Simulation summary

| Formula | Symmetry | Method | Result |
|---|---|---|---|
| Ba2InO3F | P4/nmm | PBEsol | cell volume 238.6 Å³; number of formula units Z 2; volume per atom 17.04 Å³ |
| WSi | Pm-3m | PET-OMAD-S (machine-learned potential) | unit-cell volume (2 atoms) 27.89 Å³ |
| Sc2Ir3Si5 | C2/c | r²SCAN | unit-cell volume 625.2 Å³; number of atoms in the cell 40 |
| A15 Ti3Au | - | LAK | unit cell volume 136.1 Å³; number of atoms in the cell 8 |